Computed values

formula & symmetry & case & method & remark & result \\
\hline
Ba2Ag3Al5 & Ibam & - & DFT-r2SCAN & - & elastic modulus c$_{44}$ 39.1 GPa; elastic modulus c$_{55}$ 31.9 GPa; elastic modulus c$_{66}$ 36.0 GPa \\
tetragonal Hf$_{3}$FeIr$_{2}$ & P4/mmm & (001) biaxial strain, ε$_{∥}$ = +2.4%, ε$_{⊥}$ = 0 & DFT-PBEsol & doubtful & N(E) within ~0.2 eV of E$_{F}$ 0.670 states/eV per atom \\
rhombohedral Ba$_{2}$PdZn & R3m & - & r2SCAN+rVV10 & - & elastic modulus c$_{11}$ 42.7 GPa; elastic modulus c$_{12}$ 21.7 GPa; elastic modulus c$_{13}$ 8.8 GPa; elastic modulus c$_{33}$ 24.4 GPa; elastic modulus c$_{44}$ 3.7 GPa; elastic modulus c$_{14}$ 1.6 GPa \\
F-43m InP(100) on Fmmm Rb2P3(111) & - & - & r2SCAN+rVV10 & - & ideal work of separation (W$_{sep}$) 0.56 J/m²; minimum atom–atom distance between film and substrate 2.68 Å; interfacial dipole shift 2.07 eV \\
monoclinic Ba$_{7}$Sr$_{4}$Ca & C2/m & - & DFT-r2SCAN & - & electronic DOS at the Fermi energy 0.88 per eV per atom \\
In0.8125Ga0.1875P/In0.5625Ga0.4375As0.5P0.5 on InP(001) & - & - & HSE06+SOC & - & conduction band offset ΔE$_{c}$ (positive if lower in the first layer) -0.151 eV; valence band offset ΔE$_{v}$ (positive if lower in the second layer) -0.218 eV; calculated band gap of the first layer 1.37 eV; calculated band gap of the second layer 1.00 eV \\
monoclinic Sc$_{4}$SnTe$_{4}$ & C2/m & - & r2SCAN+rVV10 & - & Sc 3d partial density of states at the Fermi level per eV per Sc atom 0.20; Sn 5s partial density of states at the Fermi level per eV per Sn atom 0.00; Sn 5p partial density of states at the Fermi level per eV per Sn atom 0.13; Te 5s partial density of states at the Fermi level per eV per Te atom 0.001; Te 5p partial density of states at the Fermi level per eV per Te atom 0.049 \\
monoclinic C$_{14}$H$_{8}$Cl$_{4}$K$_{2}$O$_{5}$ & C2/c & - & DFT-HSE06 & - & calculated band-gap energy 4.65 eV \\
trigonal CuScS$_{2}$ & P3m1 & - & HSE06+SOC & - & undoped conductivity σ divided by scattering time τ at 900 K 0.00013 ×10¹⁸ per Ω m s \\
hexagonal VSe (vanadium monoselenide) & P6$_{3}$/mmc & +2% strain along [0001], no Poisson relaxation & MACE-MPA-0 (machine-learned potential) & not the ground state & energy difference ΔE with respect to the unstrained lattice 2.366 meV per atom; uniaxial stress (tension positive) 2.092 GPa \\
tetragonal ScNiBC & P4/nmm & - & DFT-r2SCAN & - & Sc 3d partial density of states at the Fermi level per eV per Sc atom 0.21; Ni 3d partial density of states at the Fermi level per eV per Ni atom 0.17; B 2p partial density of states at the Fermi level per eV per B atom 0.11; C 2p partial density of states at the Fermi level per eV per C atom 0.13 \\
hexagonal La$_{2}$OSeF$_{2}$ & P6$_{3}$/m & - & DFT-HSE06 & - & calculated band-gap energy 3.59 eV \\